With DFT (PBEsol), we obtain for MoSi3C4 (space group P3m1) a unit cell volume of 87.34 Å³ and a number of atoms in the cell of 8.
Calculations on ReMoS2Se2 (space group P3m1, no. 156) with rev-vdW-DF2 yield a conventional cell volume of 113.0 Å³ and a number of atoms in the cell of 6.
With DFT (r2SCAN), we obtain for BiCu5Y2 (space group Pmm2, no. 25) a unit cell volume (Z = 1) of 145.9 Å³ and a volume per atom of 18.24 Å³.
With PET-OMat-S (machine-learned potential), we obtain for L21 SnRu2Zr a cell volume V of 270.8 Å³ and a number of atoms in the cell of 16.